According to r²SCAN, MnNiRh4Ga2 (P4/mmm) has a Mn 3d projected DOS at the Fermi level (states/eV per Mn atom) of 0.14, a Ni 3d projected DOS at the Fermi level (states/eV per Ni atom) of 0.82, a Rh 4d projected DOS at the Fermi level (states/eV per Rh atom) of 0.24, a Ga 4s projected DOS at the Fermi level (states/eV per Ga atom) of 0.014 and a Ga 4p projected DOS at the Fermi level (states/eV per Ga atom) of 0.092.
According to r2SCAN+rVV10, perovskite GdScO₃(100) with a L12 VIr₃(110) overlayer (remark: this method failed a lab check: work of separation) has an interfacial work of separation of 2.59 J/m².
According to r²SCAN, LaZnSbN (No. 160) (on the lattice of LaZnAsN) has a basal-plane resistivity scaling figure of merit (ρ0λ) of 14.66 10⁻¹⁶ Ω m² and a c-axis resistivity–mean free path product of 39.57 10⁻¹⁶ Ω m².
At the PBEsol+SOC level, LuPtIn (No. 189) shows a plasma frequency along the a axis of 2.8 eV and a ħω_p,c of 4.8 eV.
At the r2SCAN+rVV10 level, the (0001) surface of CsCu3S2 (P-3m1) (ending in half a plane of Cs over S, from the bulk band edges) shows an E_vac − E_CBM of 1.10 eV.
According to AM05, a neutral C interstitial in W₂Cr₂CN₃ (No. 187) (32-atom cell) has a density of states within about 0.4 eV of the Fermi energy of 0.580 states/eV per atom.
According to r2SCAN shifted to the HSE06 gap, Ba₂EuTaO₆ (No. 148) has a long-wavelength limit of the optical refractive index n∞ of 1.94, a clamped-ion dielectric permittivity ε(∞) of 3.76, a refractive index at 589 nm of 1.97, a long-wavelength Δn of 0.005, a birefringence Δn at 589 nm of 0.003 and an Abbe coefficient of 36.
At the r2SCAN+rVV10 level, In₂GaBi₂ (No. 72) shows an In 5s projected DOS at the Fermi level (states/eV per In atom) of 0.12, an In 5p projected DOS at the Fermi level (states/eV per In atom) of 0.25, a Ga 4s projected DOS at the Fermi level (states/eV per Ga atom) of 0.12, a Ga 4p projected DOS at the Fermi level (states/eV per Ga atom) of 0.27, a Bi 6s projected DOS at the Fermi level (states/eV per Bi atom) of 0.039 and a Bi 6p projected DOS at the Fermi level (states/eV per Bi atom) of 0.53.